Computed values

crystal	symmetry	method	MLIP-relaxed volume (no DFT relaxation) [A^3/atom]	ΔEf with both energy and relaxation from an ML potential instead of DFT [eV per atom]	MLP-predicted formation energy with respect to competing phases for a structure relaxed by the MLP only, without DFT [meV per atom]
Cu4O5	C2/m, No. 12	a learned potential, on a structure that the potential relaxed and DFT didn't	10.41	-0.550	135
YScHfSe5	Pnma, No. 62	a learned potential, on a structure that the potential relaxed and DFT didn't	23.83	-1.813	65